First-principles data

crystal, symmetry, functional, theoretical absorption onset energy minus bandgap [eV], lowest photon energy with direct absorption coefficient α_dir ≥ 10 μm⁻¹ [eV], α_direct at λ = 589 nm [per μm], maximum theoretical PV efficiency for a 0.5-micrometer-thick absorber (direct absorption only) [%]
Li2MnCl5, Cm, r2SCAN+U shifted to the HSE06 gap, 0.26, 3.13, 0.00, 8.2
K3LaU2Te6, C2/m, r2SCAN+rVV10 shifted to the HSE06 gap, 0.02, 1.60, 12, 32.4
RhVO4, I41md, r2SCAN shifted to the HSE06 gap, 0.39, 1.96, 38, 22.4
Li2PbGeSe4, Cm, r2SCAN shifted to the HSE06 gap, 0.34, 2.89, 0.00, 7.6